Ba3SrIrO6 in R-3c, No. 167
functional: r²SCAN
hole mass (in the ab plane): 3.5 m_e
hole mass (along c): 2.1 m_e

Zr3CoGa5 in P-62m, No. 189
functional: r²SCAN
shear modulus: 86.3 GPa
Young's modulus: 213 GPa
Poisson ratio: 0.23
density: 7.56 g/cm³
hydrostatic bulk modulus: 132 GPa
universal anisotropy index: 0.37

amorphous Al2O3–HfO2 (58.7 mol% Al2O3, 41.3 mol% HfO2)
functional: r²SCAN+rVV10
remark: a learned potential made the glass; this method failed its lab check; its conductivities tend to be low
Allen-Feldman thermal conductivity (100 K): 0.411 W/(m K)
Allen-Feldman thermal conductivity (150 K): 0.646 W/(m K)
Allen-Feldman thermal conductivity (200 K): 0.835 W/(m K)
Allen-Feldman thermal conductivity (250 K): 0.979 W/(m K)
Allen-Feldman thermal conductivity (400 K): 1.23 W/(m K)
Allen-Feldman thermal conductivity (500 K): 1.31 W/(m K)

Cd3Te2Se in Cc, No. 9
functional: r²SCAN+rVV10
formation energy: -0.58 eV/atom

GaAs0.5625Sb0.4375/CdS0.6875Se0.3125 on GaP0.375Sb0.625(110)
functional: HSE06 + SOC
remark: this method failed a lab check: barrier for electrons
electron barrier from the first layer into the second: -0.436 eV

AlSiP3 in Pnma, No. 62
functional: r²SCAN
formation energy: -0.38 eV/atom

orthorhombic CaZrO3 in Pnma, (100) surface, ending in 2 O over CaO, from the bulk band edges
functional: r²SCAN
surface ionization energy: 6.73 eV

La2RhGa5 in Cmcm, No. 63
functional: r²SCAN
absorption of a small sphere in water (400 to 700 nm): 12 μm²/μm³
absorption of a small sphere in water (700 to 1350 nm): 4.0 μm²/μm³

laurionite-type Ba(OH)I, interstitial hydrogen
functional: r²SCAN+rVV10 with HSE06 band edges
transition level above valence band (+1/-1): 3.41 eV
transition level below conduction band (+1/-1): 1.86 eV

TiWRe2 in R-3m, (0001) surface
functional: GGA-PBEsol
work function: 3.90 eV

I-42d ZnGeP2(100) on F-43m GaP(100), fit 2
functional: r²SCAN+rVV10
remark: not checked against measurements
valence offset (film less substrate): 0.12 eV
conduction offset (film less substrate): -0.26 eV

Pt3In2 in P63/mmc, No. 194
functional: r²SCAN
vibrational free energy (50 K): 21 meV/atom
vibrational free energy (100 K): 15 meV/atom
vibrational free energy (200 K): -12 meV/atom
vibrational free energy (298 K): -50 meV/atom
vibrational free energy (600 K): -210 meV/atom
vibrational free energy (1000 K): -483 meV/atom

VRhPt4 in Cmc21, No. 36
functional: r²SCAN
shear modulus: 114 GPa
Young's modulus: 296 GPa
Poisson ratio: 0.30
density: 17.7 g/cm³
hydrostatic bulk modulus: 249 GPa
universal anisotropy index: 0.47

PtAsS in P213, No. 198
functional: HSE
calculated band gap: 0.00 eV

Zr3MoIn2C2 in P3m1, No. 156
functional: GGA-PBEsol
resistivity at 300 K: 30.5 μΩ cm

Cs3SbO4 in Pnma
functional: r²SCAN and r²SCAN+rVV10
static dielectric constant: 7.9

BaSrMgTeO6 in F-43m, No. 216
functional: r²SCAN
highest polar longitudinal frequency: 742 cm-1

Gd2Te3 in Pnma, No. 62
functional: r²SCAN+rVV10
Curie Weiss temperature: -13 K

rock-salt LaS in Fm-3m
functional: HSE
remark: the same as without the splitting, since it is a metal in HSE06
highest phonon at Γ with LO-TO splitting: 264 cm⁻¹

Bi2Sn2Se5 in P-3m1, No. 164, p-type conduction
functional: HSE06 + SOC
Seebeck coefficient at 900 K (doping 1e+18 per cm³): 93 μV/K
Seebeck coefficient at 900 K (doping 1e+19 per cm³): 122 μV/K
Seebeck coefficient at 900 K (doping 1e+20 per cm³): 237 μV/K
Seebeck coefficient at 900 K (doping 1e+21 per cm³): 115 μV/K

LaCeS2F2 in P4mm
functional: r²SCAN
effective density of valence states at 300 K: 2.7e+20 per cm³
distance to the next valence band of its spin: 1.42 eV
distance to the valence top of the other spin: 1.46 eV

LiNp2F8 in C2/m
functional: r²SCAN+U
energy above hull: 73 meV/atom
density: 6.36 g/cm³

Sc2Co6B in I4/mmm
functional: r²SCAN
density: 7.08 g/cm³
energy above competing phases: 114 meV/atom
cohesive energy: 4.89 eV/atom
states at Fermi level: 0.42 per eV per atom

HfMo2N2 in Immm, No. 71
functional: GGA-PBEsol
density of states within about 0.2 eV of the Fermi level: 0.470 states/eV per atom
Drude plasma energy (mean over directions): 4.649 eV
resistivity times mean free path, ρλ (mean over directions): 10.70 10⁻¹⁶ Ω m²